Calculated properties

Q: What does HISS+SOC give for tetragonal barium gallate (#88)?
A: The lowest optical phonon at the zone centre (negative if imaginary) is -87.53 cm⁻¹.

Task: estimate the GGA-PBEsol result for monoclinic TlNa<sub>2</sub>KBrCl<sub>3</sub> (#6) (+3% (001) biaxial strain).
Answer: lowest optical phonon at the zone centre (negative if imaginary) 45.56 cm⁻¹

Task: estimate the SevenNet-0 (machine-learned potential) result for rhombohedral Sc<sub>2</sub>CuO (#160) (+3% biaxial (0001) strain at constant perpendicular cell length).
Answer: lowest optical phonon at the zone centre (negative if imaginary) 120.7 cm⁻¹

Q: What does PET-MAD-S 1.6 (machine-learned potential) give for hexagonal AuLaAs (#194)?
A: The lowest optical phonon at the zone centre (negative if imaginary) is 23.04 cm⁻¹.

Q: What does MACE-MPA-0+D3(BJ) (machine-learned potential) give for GaSeH (P1) (remark: doubtful)?
A: The lowest optical phonon at the zone centre (negative if imaginary) is 55.77 cm⁻¹.

Task: estimate the r²SCAN result for YSc2InN4 (Cmmm) (+1% biaxial strain in the (001) plane, other dimensions held).
Answer: lowest optical phonon at the zone centre (negative if imaginary) 114.2 cm⁻¹

Q: What does r²SCAN give for orthorhombic magnesium metastannate (#62)?
A: The lowest optical phonon at the zone centre (negative if imaginary) is -146.7 cm⁻¹, the mean electronic relative permittivity is 3.792 and the long-wavelength refractive index (mean over directions) is 1.947.

Task: estimate the GGA-PBEsol result for rhombohedral Ga<sub>4</sub>BNP<sub>4</sub> (#160).
Answer: lowest optical phonon at the zone centre (negative if imaginary) 60.75 cm⁻¹

Q: What does GGA-PBEsol give for cubic SnTi<sub>3</sub> (#221) ([111] axis strained uniaxially by +1%)?
A: The lowest optical phonon at the zone centre (negative if imaginary) is 161.9 cm⁻¹.

Task: estimate the HSE result for rhombohedral W<sub>5</sub>Mo<sub>2</sub> (#166).
Answer: lowest optical phonon at the zone centre (negative if imaginary) 150.7 cm⁻¹

Task: estimate the r²SCAN+rVV10 result for orthorhombic tin(II) telluride (#62) (at a pressure of 3 GPa).
Answer: lowest optical phonon at the zone centre (negative if imaginary) 24.41 cm⁻¹

Task: estimate the HSE result for orthorhombic CuTiB (#63).
Answer: lowest optical phonon at the zone centre (negative if imaginary) 183.7 cm⁻¹

Task: estimate the MACE-MPA-0 (machine-learned potential) result for Cu3InSb (P-6m2).
Answer: lowest optical phonon at the zone centre (negative if imaginary) -33.63 cm⁻¹

Q: What does SevenNet-0 (machine-learned potential) give for rhombohedral Ba<sub>4</sub>As<sub>2</sub>BrI (#166)?
A: The lowest optical phonon at the zone centre (negative if imaginary) is 26.23 cm⁻¹.

Q: What does GGA-PBEsol give for CaAg2Ge2 (I4/mmm) (-2% uniaxial strain along [110])?
A: The lowest optical phonon at the zone centre (negative if imaginary) is 61.95 cm⁻¹.

Q: What does HSE give for tetragonal Pd<sub>2</sub>ZrSr (#123) (-1.5% biaxial (001) strain at constant perpendicular cell length)?
A: The lowest optical phonon at the zone centre (negative if imaginary) is 64.56 cm⁻¹.

Q: What does PET-OMAD-S+D3(BJ) (machine-learned potential) give for monoclinic GaBrI<sub>2</sub> (#8)?
A: The lowest optical phonon at the zone centre (negative if imaginary) is 34.34 cm⁻¹.

Task: estimate the HISS result for tetragonal HgBeGeSe<sub>4</sub> (#82).
Answer: lowest optical phonon at the zone centre (negative if imaginary) 56.13 cm⁻¹

Task: estimate the GGA-PBEsol result for hexagonal SnRh (#194).
Answer: lowest optical phonon at the zone centre (negative if imaginary) 147.0 cm⁻¹

Q: What does r²SCAN give for rhombohedral AuIr<sub>3</sub> (#166) (+2% (0001) biaxial strain)?
A: The lowest optical phonon at the zone centre (negative if imaginary) is 62.24 cm⁻¹.

Q: What does GGA-PBEsol give for tetragonal AlGa<sub>2</sub>ScN<sub>4</sub> (#82)?
A: The lowest optical phonon at the zone centre (negative if imaginary) is 201.2 cm⁻¹, the mean electronic relative permittivity is 5.969, the long-wavelength refractive index (mean over directions) is 2.443 and the birefringence (extraordinary less ordinary index) is 0.008.

Q: What does vdW-DF3-opt1 give for 1T-TaS2 (P-3m1) (+3.6% uniaxial strain along [11-20])?
A: The lowest optical phonon at the zone centre (negative if imaginary) is 211.2 cm⁻¹.

Task: estimate the EAM (force field) result for rhombohedral CuCo<sub>3</sub>Ta<sub>2</sub> (#166) (shear strain of +4.5% between the [0001] and [1-100] directions).
Answer: lowest optical phonon at the zone centre (negative if imaginary) 46.64 cm⁻¹

Task: estimate the MACE-MPA-0 (machine-learned potential) result for orthorhombic CuBa<sub>2</sub>Se<sub>3</sub> (#71).
Answer: lowest optical phonon at the zone centre (negative if imaginary) 32.14 cm⁻¹

Q: What does r²SCAN give for VAu7 (Fm-3m)?
A: The lowest optical phonon at the zone centre (negative if imaginary) is 51.67 cm⁻¹.

Q: What does GGA-PBEsol give for Ta4AlW5 (P4/mmm) (-0.5% biaxial strain in the (001) plane)?
A: The lowest optical phonon at the zone centre (negative if imaginary) is 47.72 cm⁻¹.

Task: estimate the SevenNet-l3i5 (machine-learned potential) result for Hg5SSeTe3 (R3m, No. 160) (+2% strain along [0001], no Poisson relaxation).
Answer: lowest optical phonon at the zone centre (negative if imaginary) 14.84 cm⁻¹

Task: estimate the r²SCAN result for orthorhombic AlAg<sub>4</sub> (#71) (at a pressure of 5 GPa).
Answer: lowest optical phonon at the zone centre (negative if imaginary) 63.42 cm⁻¹

Task: estimate the rVV10 result for 1T-VS2 (P-3m1) (+2.4% uniaxial strain along [11-20], other dimensions held).
Answer: lowest optical phonon at the zone centre (negative if imaginary) 115.6 cm⁻¹

Q: What does GGA-PBEsol give for SrMgCdSi2 (P42/mmc)?
A: The lowest optical phonon at the zone centre (negative if imaginary) is 62.33 cm⁻¹.

Q: What does SevenNet-l3i5 (machine-learned potential) give for tetragonal W<sub>3</sub>HfTa (#107)?
A: The lowest optical phonon at the zone centre (negative if imaginary) is 83.52 cm⁻¹.

Task: estimate the PET-OMAD-S (machine-learned potential) result for orthorhombic Mo<sub>5</sub>Ta (#65).
Answer: lowest optical phonon at the zone centre (negative if imaginary) 155.2 cm⁻¹